Calculated properties

According to r2SCAN+rVV10, cesium lanthanum cerium selenide (Cs3La2CeSe6) (C2/m) has a net magnetic moment per formula unit of 1.00 μB.
At the r2SCAN+U+rVV10 level, copper oxide (Cu3O4) (C2/m) shows a net moment of 0.00 μB/formula unit.
At the r2SCAN+U level, barium copper niobium oxide (Ba2CuNbO6) (Fm-3m) shows a net moment of 0.00 μB/formula unit.
According to r²SCAN, WC-type CrC has a net moment per formula unit of 0.00 μB.
At the r²SCAN level, K2Ca3Cu2O4(CO3)2 (Cmce) shows a magnetic moment of 0.00 μB per formula unit.
At the optB86b-vdW level, cesium osmium oxide (CsOs2O6) (Fd-3m) shows a magnetic moment of 0.00 μB per formula unit.
At the BEEF-vdW level, mercury molybdenum telluride (HgMo3Te3) (P63/m) shows a total magnetic moment of 0.00 μB/formula unit.
According to HSE, barium chromium sulfide (Ba2CrS4) (Pnma) has a magnetic moment of 0.00 μB/formula unit.